Mg2Au in Pnma by r2SCAN -> states at the Fermi level 0.34 per eV per atom
Ba2Ag3In2 in Cmcm by r2SCAN -> states at the Fermi level 0.49 per eV per atom
Mn12Fe17 in I-43m by r2SCAN -> states at the Fermi level 0.75 per eV per atom
PdPt2AuO6 in Cmmm by r2SCAN -> states at the Fermi level 0.13 per eV per atom
Ho2ReB6 in Pbam by r2SCAN -> states at the Fermi level 0.19 per eV per atom
GaAl5 in Cmmm by r2SCAN -> states at the Fermi level 0.37 per eV per atom
SrAg6Al6 in Immm by r2SCAN -> states at the Fermi level 0.24 per eV per atom
MgCoRhGe in F-43m by r2SCAN -> states at the Fermi level 0.23 per eV per atom